DFT results

formula & symmetry & system & theory & volume change on inserting one N atom [Å3] & net cell magnetic moment change ΔM for one added N atom [μ_B] \\
\hline
Pd$_5$Ge$_2$ & No. 15 & N at an interstitial site & r2SCAN & 6.3 & 0.00 \\